Q: What does r2SCAN meta-GGA give for LaPt3B in P4mm, No. 99?
A: The cell volume is 83.85 Å³ and the number of atoms in the cell is 5.

Task: estimate the PBE+D3(BJ) result for VPBr in P-6m2, No. 187.
Answer: unit cell volume (Z = 2) 104.4 Å³ and volume per atom 17.40 Å³

Task: estimate the PBE0 result for InAl2GaBAs5 in Cm, No. 8.
Answer: unit cell volume 434.5 Å³ and number of atoms in the cell 20

Q: What does LAK give for InI in Cmcm, No. 63?
A: The unit cell volume (Z = 4) is 349.4 Å³.

Q: What does r2SCAN+rVV10 give for LaN in R3m, No. 160?
A: The unit cell volume (hexagonal axes) is 111.4 Å³ and the number of atoms in the cell is 6.

Q: What does r2SCAN meta-GGA give for Hf2FeC2 in I4/mmm, No. 139?
A: The unit cell volume (10 atoms) is 128.7 Å³.

Q: What does DFT (PBEsol) give for Y2O3 in R-3c, No. 167?
A: The cell volume (hexagonal axes) is 428.4 Å³ and the number of atoms in the cell is 30.

Task: estimate the MACE-MPA-0 (machine-learned potential) result for cubic perovskite SrZrO3.
Answer: unit-cell volume 73.90 Å³ and number of formula units Z 1

Q: What does CHGNet 0.3.0 (machine-learned potential) give for PbTiO3 in Amm2, No. 38?
A: The unit-cell volume (10 atoms) is 130.4 Å³ and the volume per atom is 13.04 Å³.

Q: What does DFT-LDA give for HfPd2 in I4/mmm?
A: The conventional cell volume is 96.20 Å³ and the number of atoms in the cell is 6.

Task: estimate the r2SCAN meta-GGA result for Zn3GaO4 in I-42m, No. 121.
Answer: volume of the conventional unit cell (16 atoms) 194.7 Å³

Q: What does HSE12s give for Pt3Se4 in C2/m, No. 12?
A: The unit cell volume is 280.1 Å³, the number of atoms in the cell is 14 and the volume per atom is 20.01 Å³.

Q: What does PET-OMat-S (machine-learned potential) give for RbSnCl3 in Amm2 (remark: doubtful: it relaxed to a cell whose proportions differ from the given one's by over 8%)?
A: The conventional cell volume is 387.1 Å³ and the number of formula units Z is 2.

Q: What does r2SCAN meta-GGA give for BeCdHgZnS4 in Pm, No. 6?
A: The unit cell volume (8 atoms) is 167.1 Å³.

Task: estimate the DFT (PBE) result for K5CuS3 in P-62m, No. 189.
Answer: unit cell volume (Z = 1) 295.1 Å³

Q: What does r2SCAN meta-GGA give for Rb2SiTe3O12 in R-3m, No. 166?
A: The unit cell volume (hexagonal axes, 54 atoms) is 722.0 Å³ and the volume per atom is 13.37 Å³.

Task: estimate the DFT-LDA result for MoGeO2 in P3m1, No. 156.
Answer: volume of the unit cell (4 atoms) 46.31 Å³ and volume per atom 11.58 Å³

Task: estimate the SCAN result for CeB6 in Pm-3m.
Answer: unit-cell volume 69.86 Å³ and number of atoms in the cell 7

Task: estimate the DFT (PBEsol) result for NbMoB2 in Pmc21.
Answer: volume of the conventional unit cell (Z = 2) 85.47 Å³

Q: What does PET-OMAD-S (machine-learned potential) give for Pb3HgSTe3 in Pm, No. 6?
A: The unit cell volume is 292.2 Å³, the number of atoms in the cell is 8 and the volume per atom is 36.52 Å³.

Q: What does LAK give for CrFe3 in Pm-3n, No. 223 (remark: doubtful)?
A: The conventional cell volume is 105.0 Å³, the number of atoms in the cell is 8 and the volume per atom is 13.13 Å³.

Q: What does r2SCAN+rVV10 give for C10H13NO in P2_1, No. 4?
A: The cell volume V is 446.0 Å³ and the number of atoms in the cell is 50.

Q: What does r2SCAN meta-GGA give for Sr3AlSn3 in C2/m, No. 12?
A: The unit cell volume is 892.1 Å³ and the number of formula units Z is 4.

Task: estimate the r2SCAN meta-GGA result for CsTaCl6 in F-43m.
Answer: unit cell volume (32 atoms) 1113 Å³ and volume per atom 34.79 Å³

Task: estimate the r2SCAN meta-GGA result for BaZnF4 in I4_1/a, No. 88.
Answer: cell volume (Z = 4) 399.1 Å³ and volume per atom 16.63 Å³

Q: What does r2SCAN+SOC give for ZrAuZn4 in P6/mmm?
A: The cell volume is 95.49 Å³ and the number of formula units Z is 1.

Q: What does DFT-LDA give for BaPdAg2 in R-3m?
A: The conventional cell volume (hexagonal axes) is 289.9 Å³ and the number of atoms in the cell is 12.

Q: What does r2SCAN meta-GGA give for Ti2SiC MAX phase?
A: The volume of the conventional unit cell is 102.9 Å³ and the number of atoms in the cell is 8.

Task: estimate the DFT (PBEsol) result for In6Al3GaP2As8 in C2.
Answer: unit cell volume 1015 Å³, number of atoms in the cell 40 and volume per atom 25.37 Å³

Q: What does PET-OMat-S (machine-learned potential) give for HfTi3O8 in P2/m?
A: The cell volume (12 atoms) is 134.2 Å³.

Task: estimate the r2SCAN+D3(BJ) result for C6H6IN in P2_1/m, No. 11.
Answer: unit cell volume 328.4 Å³ and number of formula units Z 2

Q: What does r2SCAN meta-GGA give for SrS2 in Immm, No. 71?
A: The volume of the unit cell (Z = 2) is 160.7 Å³.